Computed values

[r2SCAN+U and HSE06] monoclinic V₂CaO₄ (space group P2₁/c, #14): maximum polar LO phonon wavenumber = 728 cm-1
[r2SCAN meta-GGA] Li2In (space group I4/mmm): N(E) within ~0.2 eV of EF = 0.237 states/eV per atom, Fermi-surface average of vF = 10.82 10⁵ m/s, isotropically averaged Drude plasma energy = 6.811 eV, bare in-plane plasma frequency ωp,ab = 7.964 eV, c-axis Drude plasma frequency = 3.511 eV, ρ0λ averaged over transport directions = 12.42 10⁻¹⁶ Ω m²
[r2SCAN with HSE06 band edges] ZrC–InAs (100) interface (remark: this method failed a lab check: a barrier's change between two contacts on one III–V crystal; this method failed a lab check: a barrier's change between two nitrides or other such compounds on Si or Ge): electron Schottky barrier = -0.584 eV, hole Schottky barrier = 0.834 eV
[r2SCAN meta-GGA] orthorhombic NbGd₃O₇ (space group C222₁, #20): O a-axis RMS displacement at 298 K = 0.106 Å, u_rms(O) along b at 298 K = 0.088 Å, rms vibrational amplitude of oxygen in the c direction at 298 K = 0.082 Å
[r2SCAN meta-GGA] trigonal AgPt₂Mg₆ (space group P-3m1, #164): zz component of the Ag electric-field-gradient tensor in its principal axis system = 1.34 ×10²¹ V/m², asymmetry parameter of the electric field gradient at Ag = 0.00
[HSE06 with spin–orbit coupling] CaCd2As2 (space group P-3m1), electrons: 900 K Seebeck coefficient when doped to 1e+18 carriers per cubic centimeter = -380 μV/K, 900 K Seebeck coefficient when doped to 1e+19 carriers per cubic centimeter = -212 μV/K, 900 K Seebeck coefficient when doped to 1e+20 carriers per cubic centimeter = -120 μV/K
[HSE06, on the structure from r2SCAN] Gd4W4SiO20 (space group I41/a): electronic part of the relative permittivity (εel) = 3.80
[r2SCAN with HSE06 band edges] Ti₅Si₃–AlGaAs₂ (110) interface (remark: this method failed a lab check: a barrier's change between two contacts on one III–V crystal; this method failed a lab check: a barrier's change between two nitrides or other such compounds on Si or Ge): electron Schottky barrier = 0.675 eV, hole Schottky barrier = 1.06 eV